Formula & Space group & System & Functional & Remark & Result \\
\hline
Y2ZnS4 & Pnma & Li on Zn's site & r2SCAN with HSE06 band edges & further charges may be stable & (0/−1) defect level above the top of the valence band 0.44 eV; (0/−1) defect level below the bottom of the conduction band 2.95 eV \\
As2Se2S & C2/m & Sn at the As position (Sn(As)), 4i site at (0.11, 0, 0.42) & HSE06 & - & (+1/−1) defect level above the top of the valence band 0.34 eV; (+1/−1) defect level below the bottom of the conduction band 0.77 eV \\
CaMg3GeN4 & Cm & Al at the Ge position (Al(Ge)) & r2SCAN with HSE06 band edges & - & (0/−1) defect level above the top of the valence band 0.09 eV; (0/−1) defect level below the bottom of the conduction band 2.24 eV \\
Ag2Al2Se3S & C2 & Si at the Al position (Si(Al)) & DD-RSH-CAM & - & (+1/−1) defect level above the top of the valence band 2.78 eV; (+1/−1) defect level below the bottom of the conduction band 0.34 eV \\
cubic diamond (C) & - & Si–vacancy defect pair (Si(C)–V(C)) & HSE06 & - & (+1/0) defect level above the top of the valence band 0.12 eV; (+1/0) defect level below the bottom of the conduction band 5.19 eV; (0/−1) defect level above the top of the valence band 1.43 eV; (0/−1) defect level below the bottom of the conduction band 3.87 eV; (−1/−2) defect level above the top of the valence band 2.27 eV; (−1/−2) defect level below the bottom of the conduction band 3.04 eV \\
HfO2 & Pca21 & Sc on Hf's site & HSE06 & - & (+1/−1) defect level above the top of the valence band 0.96 eV; (+1/−1) defect level below the bottom of the conduction band 5.12 eV \\
orthorhombic ZnGeN2 & - & N-on-Ge antisite defect (N(Ge)) & r2SCAN with HSE06 band edges & - & (+1/0) defect level above the top of the valence band 1.77 eV; (+1/0) defect level below the bottom of the conduction band 1.48 eV; (0/−1) defect level above the top of the valence band 2.54 eV; (0/−1) defect level below the bottom of the conduction band 0.71 eV \\
La3ZnAlS7 & P6_3 & Zn-on-Al antisite defect (Zn(Al)) & HSE06 & - & (+1/−1) defect level above the top of the valence band 0.59 eV; (+1/−1) defect level below the bottom of the conduction band 2.72 eV \\
ZnAl2GeN4 & I-42m & Si at the Al position (Si(Al)) & DD-RSH-CAM & - & (+1/0) defect level above the top of the valence band 4.83 eV; (+1/0) defect level below the bottom of the conduction band 0.05 eV \\
Sr2P2S6 & P21/c & As on S's site, site 4e at 0.28 0.69 0.96 & HSE06 & further charges may be stable & (+3/+1) defect level above the top of the valence band 0.41 eV; (+3/+1) defect level below the bottom of the conduction band 3.86 eV; (+1/0) defect level above the top of the valence band 1.48 eV; (+1/0) defect level below the bottom of the conduction band 2.80 eV; (0/−1) defect level above the top of the valence band 1.90 eV; (0/−1) defect level below the bottom of the conduction band 2.38 eV \\
β-SrAl2O4 & P6_3 & Pm at the Sr position (Pm(Sr)), Wyck. 2b, frac. coords. 1/3 2/3 0.48 & r2SCAN with HSE06 band edges & further charges may be stable; 4f levels left out & (+1/0) defect level above the top of the valence band 5.27 eV; (+1/0) defect level below the bottom of the conduction band 0.56 eV \\
Rb2PdF6 & Fm-3m & Rb self-interstitial (Rb(i)) & HSE06 & further charges may be stable & (+1/0) defect level above the top of the valence band 3.59 eV; (+1/0) defect level below the bottom of the conduction band 1.02 eV \\
half-Heusler ZrNiSn & F-43m & As at the Sn position (As(Sn)) & HSE06 & further charges may be stable & (+1/0) defect level above the top of the valence band 0.57 eV; (+1/0) defect level below the bottom of the conduction band 0.01 eV \\
hexagonal antiperovskite Ba3SbN & - & H interstitial (H(i)) & HSE06 & further charges may be stable & (+1/−1) defect level above the top of the valence band 1.34 eV; (+1/−1) defect level below the bottom of the conduction band 0.09 eV \\
LaBiO4 & C2/c & H interstitial (H(i)) & r2SCAN with HSE06 band edges & further charges may be stable & (+1/−1) defect level above the top of the valence band 2.27 eV; (+1/−1) defect level below the bottom of the conduction band 0.19 eV \\
YCuOSe & P4/nmm & Y on Cu's site & HSE06 & - & (+2/+1) defect level above the top of the valence band 1.38 eV; (+2/+1) defect level below the bottom of the conduction band 1.05 eV; (+1/0) defect level above the top of the valence band 1.59 eV; (+1/0) defect level below the bottom of the conduction band 0.84 eV; (0/−1) defect level above the top of the valence band 2.13 eV; (0/−1) defect level below the bottom of the conduction band 0.29 eV \\
SrAu2S2 & I4_1/amd & Sr-on-Au antisite defect (Sr(Au)) & HSE06 & - & (+1/0) defect level above the top of the valence band 2.08 eV; (+1/0) defect level below the bottom of the conduction band 0.35 eV; (0/−1) defect level above the top of the valence band 2.37 eV; (0/−1) defect level below the bottom of the conduction band 0.06 eV \\
KBaYSi2O7 & P21/c & K vacancy & r2SCAN with HSE06 band edges & further charges may be stable & (0/−1) defect level above the top of the valence band 1.39 eV; (0/−1) defect level below the bottom of the conduction band 5.10 eV \\
β-Ga2O3 & C2/m & C on O's site next to Ti on Ga's site & r2SCAN & the host may rearrange around C_O–Ti_Ga(+5); C_O–Ti_Ga(+5) may not be converged & (+5/+3) defect level above the top of the valence band 0.80 eV \\
BaAuSF & Cmme & O at the F position (O(F)) & HSE06 & - & (0/−1) defect level above the top of the valence band 0.05 eV; (0/−1) defect level below the bottom of the conduction band 2.31 eV \\
CdZn7Se8 & F-43m & Fe at the Zn position (Fe(Zn)), on the 24g position, fractional coordinates 0.0, 0.25, 0.25 & HSE06 & - & (+1/0) defect level above the top of the valence band 0.28 eV; (+1/0) defect level below the bottom of the conduction band 1.94 eV \\
c-In2O3 & - & vacancy–H defect pair (V(In)–H(i)) & HSE06 & the host may rearrange around v_In–H_i(+2); the host may rearrange around v_In–H_i(+1) & (+2/+1) defect level above the top of the valence band 0.55 eV; (+2/+1) defect level below the bottom of the conduction band 2.05 eV \\
CsTeSe3 & P2_1/c & F at the Se position (F(Se)), Wyck. 4e, frac. coords [0.12, 0.6, 0.47] & r2SCAN+rVV10 with HSE06 band edges & further charges may be stable & (0/−1) defect level above the top of the valence band 0.56 eV; (0/−1) defect level below the bottom of the conduction band 0.75 eV \\
high-pressure clinoenstatite (MgSiO3) & C2/c & Si-on-Mg antisite defect (Si(Mg)), Wyck. 4e, frac. coords [0, 0.1, 0.25] & HSE06 & further charges may be stable & (+2/0) defect level above the top of the valence band 4.75 eV; (+2/0) defect level below the bottom of the conduction band 1.89 eV \\
BaSi2O5 & C2/c & As at the Si position (As(Si)), frac. coords [0.07, 0.11, 0.77], Wyckoff symbol 8f & r2SCAN with HSE06 band edges & further charges may be stable & (+1/−1) defect level above the top of the valence band 3.58 eV; (+1/−1) defect level below the bottom of the conduction band 3.00 eV; (−1/−3) defect level above the top of the valence band 6.21 eV \\
Ba3AlF9 & Pnma & F vacancy, site 4c at 0.36 0.25 0.65 & r2SCAN with HSE06 band edges & - & (+1/0) defect level above the top of the valence band 6.67 eV; (+1/0) defect level below the bottom of the conduction band 2.28 eV; (0/−1) defect level above the top of the valence band 7.99 eV; (0/−1) defect level below the bottom of the conduction band 0.96 eV \\
baddeleyite (ZrO2) & - & Mg–H defect pair (Mg(Zr)–H(i)) & r2SCAN & the host may rearrange around Mg_Zr–H_i(+1) & (+1/−1) defect level above the top of the valence band 0.31 eV \\
cubic Y2O3 & - & Si–O defect pair (Si(Y)–O(i)) & r2SCAN & - & (+1/−1) defect level above the top of the valence band 0.99 eV; (−1/−3) defect level above the top of the valence band 4.48 eV \\
KNaSmTaO5 & P4/nmm & F at the O position (F(O)), crystallographic position 8j, x/a = 0.02, y/b = 0.02, z/c = 0.67 & r2SCAN with HSE06 band edges & further charges may be stable; 4f levels left out & (+1/0) defect level above the top of the valence band 4.38 eV; (+1/0) defect level below the bottom of the conduction band 0.70 eV \\
Ca4As3 & Pbam & O on As's site, site 4g at 0.14 0.86 0 & HSE06 & further charges may be stable & (+1/0) defect level above the top of the valence band 1.08 eV; (+1/0) defect level below the bottom of the conduction band 0.05 eV \\
Cd4OS3 & Pmn2_1 & H interstitial (H(i)) & HSE06 & - & (+1/0) defect level above the top of the valence band 1.75 eV; (+1/0) defect level below the bottom of the conduction band 0.02 eV \\
AgZnInTe3 & Cm & Zn-on-In antisite defect (Zn(In)) & r2SCAN+rVV10 with HSE06 band edges & - & (0/−1) defect level above the top of the valence band 0.03 eV; (0/−1) defect level below the bottom of the conduction band 0.99 eV \\